compound	space group	theory	remark	bulk modulus B0 [GPa]
SrAl2C2	Amm2	r²SCAN	-	99
Ni4MoO5	No. 87	r2SCAN+U	-	198
NaCa2ReN4	No. 31	r²SCAN	-	61
HfZrMoRh	No. 99	r²SCAN	-	174
NaDySe2	No. 166	r2SCAN+rVV10	-	45
ZnAlSbTe	No. 160	PET-OMat-S (machine-learned potential)	-	46
TlIn30TcO32	P4mm	r²SCAN	-	93
Rh3Te2	Cmcm	r²SCAN	-	162
Co2As (dicobalt arsenide)	No. 38	r²SCAN	-	171
Ti3Ir	Fm-3m	PBEsol	not the ground state	179
CaMg3Si4O12	No. 5	r²SCAN	-	104
PrPdHg	No. 189	r²SCAN	-	87
LiCaAlF6	P-31c	r2SCAN+D4	-	76
Sr6Sn2O	No. 164	MACE-MPA-0 (machine-learned potential)	-	29
Sc2RhCu	Fm-3m	r²SCAN	-	121
AgGa5Se4S4	No. 111	r²SCAN	-	42